Computed values

crystal; space group; method; result
tetragonal YRh2Sn; I4/mmm; GGA-PBEsol; "cell volume 140.8 Å³; number of formula units Z 2"
rhombohedral ZnSiO3; R3c; r²SCAN; "cell volume (hexagonal axes) 251.2 Å³; number of atoms in the cell 30; volume per atom 8.372 Å³"
TiNi5Zn4; P4/mmm; r²SCAN; "cell volume (Z = 1) 118.9 Å³; volume per atom 11.89 Å³"
monoclinic EuB2H6; C2/m; r²SCAN; cell volume (18 atoms) 153.4 Å³
tetragonal TbNi9Si2; I41/amd; GGA-PBE; "cell volume 585.6 Å³; number of formula units Z 4"
hexagonal PbAs2O6; P63/mcm; r²SCAN; "cell volume 228.8 Å³; number of atoms in the cell 18"
orthorhombic RbCN; Pmmn; HSE; cell volume (Z = 2) 161.2 Å³
monoclinic In2Ga2P3Sb; Cm; DFT-LDA; "cell volume 384.6 Å³; number of atoms in the cell 16; volume per atom 24.04 Å³"
La4Pt2Cu3Ag3; Fmm2; PET-OMat-S (machine-learned potential); "cell volume 1108 Å³; number of atoms in the cell 48"
tetragonal InAl2Bi3; I-4m2; GGA-PBEsol; cell volume (Z = 2) 406.7 Å³
trigonal Cs2CeI6; P-3m1; SevenNet-l3i5 (machine-learned potential); "cell volume 490.2 Å³; number of atoms in the cell 9"
monoclinic Sr3CoNbN4; C2/c; r²SCAN; "cell volume 1290 Å³; number of atoms in the cell 72; volume per atom 17.91 Å³"
RbPbF3; Pnma; r²SCAN; cell volume (Z = 4) 416.4 Å³
K2Hg3Sn2S8; Aea2; RPBE; cell volume (Z = 4) 2003 Å³
orthorhombic HgZn4STe4; F222; r²SCAN; cell volume (40 atoms) 1113 Å³
monoclinic Nb8TaW3; C2/m; SevenNet-l3i5 (machine-learned potential); "cell volume (24 atoms) 429.0 Å³; volume per atom 17.88 Å³"
orthorhombic Zn2CdS2Se; Cmc21; HSE; cell volume (24 atoms) 543.4 Å³
rhombohedral Rb2C6H; R-3m; GGA-PBE; cell volume (hexagonal axes, Z = 3) 444.4 Å³
tetragonal AgGaGeSe4; I-4; r2SCAN+rVV10; cell volume (14 atoms) 347.8 Å³
MgCdPd3Si; R3m; HSE; "cell volume (hexagonal axes) 291.7 Å³; number of formula units Z 3"
orthorhombic Hf3TaCN3; Immm; PET-MAD-S 1.6 (machine-learned potential); "cell volume 184.9 Å³; number of atoms in the cell 16"
InSnTe; R-3m; r2SCAN+rVV10; cell volume (hexagonal axes, Z = 6) 645.1 Å³
orthorhombic TlTaSe3; Pnma; GGA-PBEsol; "cell volume (20 atoms) 499.5 Å³; volume per atom 24.98 Å³"
NbMoW2Ru4Co8; I4mm; SevenNet-l3i5 (machine-learned potential); "cell volume (32 atoms) 408.7 Å³; volume per atom 12.77 Å³"